First-principles data

[PBEsol] TaNb2CN2 (P-6m2): volume of the unit cell = 65.03 Å³, number of atoms in the cell = 6